Simulation summary

[r2SCAN+U] LiNi2RhO4 (Cmmm): unit-cell volume (16 atoms) = 148.2 Å³, volume per atom = 9.260 Å³
[vdW-DF2] RbSrBi (P4/nmm): unit-cell volume = 301.7 Å³, number of atoms in the cell = 6
[GFN1-xTB (tight binding)] InAl2P3 (I-4m2): unit-cell volume (Z = 2) = 277.0 Å³, volume per atom = 23.08 Å³
[r2SCAN+U+rVV10] Cu2CdO2 (I4_1/amd): unit-cell volume (20 atoms) = 249.0 Å³, volume per atom = 12.45 Å³
[PET-MAD-S 1.6 (machine-learned potential)] In5Cl2Br3 (C2/m): unit-cell volume (20 atoms) = 687.8 Å³
[AM05] Ca2Mg3Al (R-3m): unit-cell volume (hexagonal axes, Z = 3) = 464.0 Å³
[MACE-MPA-0 (machine-learned potential)] Nb2MnFeIr2Al2 (P-4m2): unit-cell volume (8 atoms) = 114.5 Å³
[MACE-MPA-0+D3(BJ) (machine-learned potential)] C11H15AgCl2N2O2 (P1): unit-cell volume (33 atoms) = 348.7 Å³
[MACE-MPA-0 (machine-learned potential)] Hf3ZrFe4 (P4/mmm): unit-cell volume = 124.3 Å³, number of atoms in the cell = 8
[PET-MAD-S 1.6 (machine-learned potential)] Li2Cu6ZrTiTe8 (F-43m): unit-cell volume = 1850 Å³, number of formula units Z = 4
[r2SCAN+rVV10] Zr2Te3 (C2/c): unit-cell volume = 562.2 Å³, number of atoms in the cell = 20
[rev-vdW-DF2] Nb4S3Se3Te2 (P3m1): unit-cell volume = 265.7 Å³, number of formula units Z = 1, volume per atom = 22.14 Å³
[r2SCAN+D3(BJ)-ATM] InGa4Sb5 (Imm2): unit-cell volume = 592.8 Å³, number of formula units Z = 2
[LDA] NbRhCu4 (F-43m): unit-cell volume = 292.5 Å³, number of formula units Z = 4, volume per atom = 12.19 Å³
[optB86b-vdW] Ge2Sb2Se5 (P-3m1): unit-cell volume = 225.0 Å³, number of atoms in the cell = 9
[LDA] BaAgAu2Ga (I-4m2): unit-cell volume (10 atoms) = 223.4 Å³, volume per atom = 22.34 Å³
[PET-OMAD-S (machine-learned potential)] Ga3Al2NP4 (R3m): unit-cell volume (hexagonal axes) = 550.3 Å³, number of formula units Z = 3, volume per atom = 18.34 Å³
[r2SCAN] LaMgPtGe2 (I-4m2): unit-cell volume (10 atoms) = 200.5 Å³
[PBEsol] NaAsS2 (Pm): unit-cell volume = 86.79 Å³, number of formula units Z = 1, volume per atom = 21.70 Å³
[r2SCAN+rVV10] C5H12N2S (C2/c): unit-cell volume (80 atoms) = 680.0 Å³
[RPBE] zinc-blende cadmium monosulfide (F-43m): unit-cell volume (8 atoms) = 219.1 Å³
[r2SCAN+rVV10] Hf3TaSe8 (P-3m1): unit-cell volume (Z = 1) = 293.3 Å³, volume per atom = 24.44 Å³
[r2SCAN+U] KCo(CO3)2 (R-3): unit-cell volume (hexagonal axes, Z = 3) = 344.1 Å³, volume per atom = 11.47 Å³
[r2SCAN] Pd2ZrS4 (I4_1/a): unit-cell volume (Z = 4) = 506.2 Å³